DFT results

With MS-PBEl, we obtain for cubic TiCo [Pm-3m, no. 221] a cell volume (2 atoms) of 26.74 Å³ and a volume per atom of 13.37 Å³.
With r2SCAN meta-GGA, we obtain for alpha-SrSiO3 [C2/c] a volume of the unit cell (60 atoms) of 894.1 Å³.
Calculations on K2LaS4Cl [I-42d] with r2SCAN meta-GGA yield a volume of the conventional unit cell (Z = 4) of 914.9 Å³ and a volume per atom of 28.59 Å³.
Calculations on triclinic Ni2CuZn9 [P-1, no. 2] with r2SCAN meta-GGA yield a unit cell volume (12 atoms) of 154.8 Å³ and a volume per atom of 12.90 Å³.